Computed values

formula, space group, method, result
Zr3MoC4, R-3m, DFT-HSE06, cell volume (hexagonal axes) 289.6 Å³; number of formula units Z 3
Sc3MgZn8, P3m1, DFT-r2SCAN, cell volume (Z = 1) 196.7 Å³
Co2RuSi2, I4/mmm, PET-OMat-S (machine-learned potential), cell volume 124.0 Å³; number of atoms in the cell 10; volume per atom 12.40 Å³
SbNO, P-4, DFT-PBEsol, cell volume 225.3 Å³; number of atoms in the cell 12
K2SnH5F, I4mm, SevenNet-0 (machine-learned potential), cell volume 297.9 Å³; number of formula units Z 2
AcN, P63mc, r²SCAN+SOC, cell volume (Z = 2) 99.35 Å³
Sc3SeS2, Immm, AM05, cell volume 215.7 Å³; number of formula units Z 2; volume per atom 17.98 Å³
KRb2TeF, P4/mmm, DFT-PBEsol, cell volume 157.2 Å³; number of formula units Z 1; volume per atom 31.45 Å³